## orthorhombic Cu₂SiS₃ in Cmc2₁
r2SCAN results
isochoric heat capacity (50 K): 33.6 J/(mol K)
isochoric heat capacity (100 K): 72.0 J/(mol K)
isochoric heat capacity (200 K): 114.0 J/(mol K)
isochoric heat capacity (298 K): 130.2 J/(mol K)
isochoric heat capacity (600 K): 144.0 J/(mol K)
isochoric heat capacity (1000 K): 147.6 J/(mol K)

## orthorhombic FeBaN₂ in Cmce
r2SCAN results
isochoric heat capacity (50 K): 20.8 J/(mol K)
isochoric heat capacity (100 K): 42.4 J/(mol K)
isochoric heat capacity (200 K): 67.2 J/(mol K)
isochoric heat capacity (298 K): 80.0 J/(mol K)
isochoric heat capacity (600 K): 93.6 J/(mol K)
isochoric heat capacity (1000 K): 97.2 J/(mol K)